compound	space group	functional	result
ZrGa2	#65	r2SCAN	unit-cell volume 212.4 Å³; number of formula units Z 4
Cs2Ga2O(AsO4)2	#2	r2SCAN	unit-cell volume (30 atoms) 544.8 Å³